Simulation summary

At the r2SCAN level, FeSbSe (No. 14) (calculated at 600 K) shows a median free path (heat carriers) of 41 nm, a median speed (heat carriers) of 3.0 km/s and a median lifetime (heat carriers) of 13 ps.

At the r2SCAN+rVV10 level, B1 strontium telluride (calculated at 600 K) shows a median free path (heat carriers) of 15 nm, a median speed (heat carriers) of 1.9 km/s and a median lifetime (heat carriers) of 7.1 ps.

At the r2SCAN+U level, CoAl4B2O10 (P21/c) (at 600 K) shows a median free path (heat carriers) of 20 nm, a median speed (heat carriers) of 5.4 km/s and a median lifetime (heat carriers) of 3.1 ps.

According to r2SCAN, HfLaO6Sb (No. 149) (calculated at 600 K) has a median free path (heat carriers) of 13 nm, a median speed (heat carriers) of 2.6 km/s and a median lifetime (heat carriers) of 4.8 ps.